Calculated properties

r²SCAN run on Al2O3–Tc3Zr interface (remark: a learned potential made the glass) finished: work function of the separated electrode = 3.86 eV, W_sep (unrelaxed) = 2.58 J/m2
r²SCAN run on Al2O3–Ni3Ti interface (remark: a learned potential made the glass) finished: work function of the separated electrode = 4.015 eV, W_sep (unrelaxed) = 2.022 J/m2
r²SCAN run on Al2O3–Pt3Ag interface (remark: a learned potential made the glass) finished: work function of the separated electrode = 4.45 eV, W_sep (unrelaxed) = 1.06 J/m2
r²SCAN run on ZrO2–crystalline Zr interface, with 7 interfacial O atoms per nm² (remark: a learned potential made the glass) finished: work function of the separated electrode = 3.612 eV, W_sep (unrelaxed) = 3.229 J/m2